{"formula": "Zr2NbN3", "sg": "Immm, #71", "case": "under biaxial strain of -1.2% in the (001) plane", "xc": "PET-MAD-S 1.6 (machine-learned potential)", "energy relative to the unstrained cell [meV/atom]": 4.056, "mean in-plane stress, positive in tension [GPa]": -4.689}
{"formula": "Hg3GeF6", "sg": "R-3, #148", "xc": "HSE06", "theoretical band gap [eV]": 2.92}
{"formula": "In(OH)2F·H2O", "sg": "P2_1, #4", "xc": "r2SCAN+rVV10", "density [g/cm³]": 4.10, "energy above competing phases [meV/atom]": -4, "cohesive energy [eV/atom]": 3.90}
{"formula": "TiWAl2", "sg": "P4/mmm, #123", "case": "with the lattice vectors of TiCuAl2", "xc": "PBEsol", "lowest optical phonon at the zone centre (negative if imaginary) [cm⁻¹]": 164.7}
{"formula": "Mg0.5Zn0.5SiO3 orthopyroxene", "xc": "r2SCAN", "density [g/cm³]": 3.72, "energy above competing phases [meV/atom]": 6, "cohesive energy [eV/atom]": 5.73}
{"formula": "solid solution of 20 mol% MgTe in CdTe, Li-doped at a level of 10^20.6 cm⁻³, grown under hydrogen (10^0 bar, 1000 °C, anion share 1) and thermally annealed at 600 °C", "xc": "VASP (PBEsol)", "log10 of the holes per cm³": 19.97, "acceptor level [eV]": 0.0813, "log10 of the compensating charge per cm³": 19.86, "log10 of the solubility per cm³": 21.43, "supersaturation [eV]": -0.136}
{"formula": "ordered Cs0.75Rb0.25Sn", "sg": "P2_1/m, #11", "xc": "r2SCAN", "energy of formation [eV per atom]": -0.39}
{"formula": "Pb2ZnSTe2", "sg": "P-3m1, #164", "xc": "LDA", "remark": "without LO-TO splitting", "top optical phonon [cm⁻¹]": 196}
{"formula": "Ga3As2Sb", "sg": "I-4m2, #119", "xc": "PBEsol", "energy of formation [eV per atom]": -0.22}
{"formula": "ordered In0.5Sc0.5N", "sg": "P-4m2, #115", "case": "with the lattice vectors of InGaN2", "xc": "PBEsol", "static permittivity": 11.0}
{"formula": "HfIrSn4", "sg": "P4/nbm, #125", "xc": "r2SCAN", "density [g/cm³]": 10.64, "energy above competing phases [meV/atom]": 222, "cohesive energy [eV/atom]": 4.60, "states at Fermi level [per eV per atom]": 0.57}
{"formula": "Cs2SeF6", "sg": "P-3m1, #164", "xc": "r2SCAN+rVV10", "net moment [μB per atom]": 0.00}